| Crystal | Space group | System | Functional | Remark | Result |
|---|---|---|---|---|---|
| h-BN | P63/mmc | C on B's site next to C on B's site | HSE06 | - | pairing energy for EF at the VBM (positive = bound) -1.48 eV; pairing energy for EF at midgap (positive = bound) -0.78 eV; pairing energy for EF at the CBM (positive = bound) -0.12 eV; pairing energy for neutral defects (positive = bound) -0.09 eV |
| copper nickel oxide (CuNiO2) | No. 12 | temperature: 300 | r2SCAN+U | - | Γ_4ph/Γ_total of heat-carrying phonons at 300 K (r2SCAN+U, BTE) 6.2 %; thermal-conductivity-weighted median phonon mean free path Λ50 at 300 K (Boltzmann transport, r2SCAN with Hubbard U) 74.7 nm; increase in κL for isotopically pure versus natural material at 300 K in r2SCAN+U 2.9 % |
| In3As2Sb | No. 71 | - | PET-OMAD-S (machine-learned potential) | without LO-TO splitting | highest Γ-point phonon frequency 165 cm^-1 |
| Sb2TeSe2 | No. 160 | H interstitial (H_{i}), in the growth environment that most promotes this defect | r2SCAN+rVV10 with HSE06 band edges | - | formation energy (charge +1, Fermi level at VBM) 1.03 eV; formation energy (charge -1, Fermi level at VBM) 1.66 eV |
| LiNd3SiS7 | No. 173 | (21-31) slab | r²SCAN | - | surface energy 0.82 J/m² |
| Ca-La-Ir-Cu compound CaLaIrCu | No. 156 | - | vdW-DF-C09 | - | electronic density of states near the Fermi level (within about 0.2 eV) 0.514 states/eV per atom; average Fermi velocity 4.694 10⁵ m/s |
| Lu3Mn3Ga2Si | P-62m | - | r²SCAN | - | logarithmic volume derivative of the magnetic moment 0.64; bulk modulus B 81.2 GPa |
| V4Cr3Al | P4/mmm | - | r²SCAN | - | Curie temp. 933 K; mean-field critical temperature 1360 K; Curie-Weiss temperature θCW -2980 K; bandwidth of spin-wave excitations 690 meV |
| BaSnS3 | Pnma | (011) surface | r2SCAN+rVV10 | - | surface energy 0.56 J/m² |
| neptunium arsenide (Np3As4) | No. 220 | - | r²SCAN | - | DOS at the Fermi level 0.70 per eV per atom |
| Sr2Pd2Al | Fdd2 | - | r²SCAN | - | rms vibrational amplitude of Sr in the a direction at 298 K 0.109 angstrom; Sr rms displacement from equilibrium along b, ⟨u_b²⟩^(1/2), at 298 K 0.116 angstrom; square root of the c-axis mean-square displacement (MSD) of Sr at 298 K 0.109 angstrom; rms vibrational amplitude of Pd in the a direction at 298 K 0.115 angstrom; Pd rms displacement from equilibrium along b, ⟨u_b²⟩^(1/2), at 298 K 0.104 angstrom; square root of the c-axis mean-square displacement (MSD) of Pd at 298 K 0.115 angstrom |
| Ti-Cr-Mn compound Ti3CrMn4 | No. 123 | - | r²SCAN | - | interband imaginary permittivity ε″ at 0.5 eV 80; interband imaginary permittivity ε″ at 0.75 eV 42; interband imaginary permittivity ε″ at 1 eV 33; interband imaginary permittivity ε″ at 1.25 eV 29; interband imaginary permittivity ε″ at 1.5 eV 24; interband imaginary permittivity ε″ at 2 eV 14 |
| Mg2Cd2TeSe3 | No. 5 | substitutional Al on the Mg site (Al_{Mg}), in the growth environment that most promotes this defect | r2SCAN+rVV10 with HSE06 band edges | - | formation energy (charge +1, Fermi level at VBM) -1.57 eV; formation energy (charge 0, Fermi level at VBM) 0.78 eV; formation energy (charge -1, Fermi level at VBM) 3.94 eV |
| niobium rhodium silicide (NbRhSi) | No. 62 | electron carriers | r2SCAN + spin-orbit coupling | The undoped crystal's own electrons and holes change the coefficient by 10 μV/K or more up to 10²¹ per cm³ at 300 K, up to 10²¹ at 600 K and up to 10²¹ at 900 K, and the second set's often at heavier doping and lower temperature too. Those values, of which some even have their sign reversed, hang on the overlap, and on giving electrons and holes the same relaxation time. HSE06 gives these bands no gap | 300 K Seebeck coefficient when doped to 1e+18 carriers per cubic centimeter 11 μV K⁻¹; 300 K Seebeck coefficient when doped to 1e+19 carriers per cubic centimeter 11 μV K⁻¹; 300 K Seebeck coefficient when doped to 1e+20 carriers per cubic centimeter 11 μV K⁻¹; 300 K Seebeck coefficient when doped to 1e+21 carriers per cubic centimeter -4 μV K⁻¹ |
| yttrium manganese indium sulfide (YMnInS3) | No. 62 | - | r²SCAN | - | number of electrons in occupied 4d states per Y atom 1.7; number of electrons in occupied 3d states per Mn atom 5.3; occupied Mn 3d band centre relative to the VBM -2.96 eV; number of electrons in occupied 5s states per In atom 1.7; occupied In 5s band centre relative to the VBM -3.45 eV; number of electrons in occupied 5p states per In atom 1.2 |
| barium rhodium germanide (BaRh3Ge2) | No. 191 | - | r²SCAN | has imaginary modes; without LO-TO splitting | highest Γ-point phonon frequency 247 cm^-1 |
| cerium chromium germanide (CeCrGe3) | No. 194 | - | r²SCAN | - | maximum spin moment within an atomic sphere 2.73 μ_B; relative energy of the lowest-lying non-altermagnetic spin structure (lowest altermagnet taken as zero) -45 meV per magnetic atom |
| BaYBS4 | No. 12 | - | WC | doubtful: it includes the strain energy of another functional's geometry | ΔEf -1.68 eV atom⁻¹ |
| manganese indium fluoride (Mn3In2F8) | No. 12 | - | r2SCAN+U+rVV10 shifted to the HSE06 gap | - | direct-transition absorption onset at α = 1 × 10⁴ cm⁻¹ 3.99 eV; calculated excess of the optical onset over the energy gap 0.27 eV; direct-transition absorption onset at α = 10 × 10⁴ cm⁻¹ 4.13 eV; direct absorption coefficient at 589 nm 0.00 per μm; theoretical maximum power conversion efficiency of a 0.5 μm thick solar cell from direct absorption 0.0 % |
| Ba-Ca-Pd compound BaCaPd | No. 51 | - | r2SCAN+rVV10 | - | magnitude of the Ca quadrupole coupling constant 2.35 MHz; highest ν_NQR(Ca) 0.492 MHz; electric field gradient (EFG) Vzz at palladium nuclei 3.48 ×10²¹ V/m²; (Vxx − Vyy)/Vzz at the Pd site 0.92; magnitude of the Pd quadrupole coupling constant 55.5 MHz; highest ν_NQR(Pd) 14.9 MHz |
| Mn-Ga compound Mn2Ga | No. 139 | - | r²SCAN | - | ΔEf -0.14 eV atom⁻¹ |
| YIr6Ge4 | P-6m2 | - | r²SCAN | - | N_4d(EF) of Y in states/(eV·Y atom) 0.19; N_5d(EF) of Ir in states/(eV·Ir atom) 0.44; N_4s(EF) of Ge in states/(eV·Ge atom) 0.028; N_4p(EF) of Ge in states/(eV·Ge atom) 0.095 |
| SrLaAsSe | No. 160 | Sr vacancy defect (Vac_{Sr}), in the growth environment that most promotes this defect | r2SCAN+rVV10 with HSE06 band edges | - | formation energy (charge -2, Fermi level at VBM) 3.87 eV |
| BeZn2STe2 | No. 186 | (10-10) slab, thickness t = 10.4 Å | SOGGA | - | surface ionization potential 4.92 eV |